Simulation summary

1. MgSiAsP (Cc), holes: r2SCAN with spin–orbit coupling highest power factor normalised by the relaxation time at room temperature with a Seebeck coefficient of magnitude no less than 100 microvolts per K 28 ×10¹⁰ W/(m K² s)
2. NaZn4As3 (R-3m), holes: HSE06 with spin–orbit coupling maximum S²σ/τ at room temperature 3.9 ×10¹⁰ W/(m K² s), maximum S²σ/τ at 600 K 13 ×10¹⁰ W/(m K² s), maximum S²σ/τ at 900 K 26 ×10¹⁰ W/(m K² s)
3. orthorhombic Ga2Te2S (Imm2, #44), conduction-band electrons: r2SCAN with spin–orbit coupling maximum S²σ/τ at room temperature 19 ×10¹⁰ W/(m K² s), maximum S²σ/τ at 600 K 59 ×10¹⁰ W/(m K² s), maximum S²σ/τ at 900 K 100 ×10¹⁰ W/(m K² s)
4. monoclinic BaBiO5N (Cm, #8), conduction-band electrons: r2SCAN with spin–orbit coupling maximum S²σ/τ at room temperature 5.7 ×10¹⁰ W/(m K² s), maximum S²σ/τ at 600 K 5.6 ×10¹⁰ W/(m K² s), maximum S²σ/τ at 900 K 4.6 ×10¹⁰ W/(m K² s)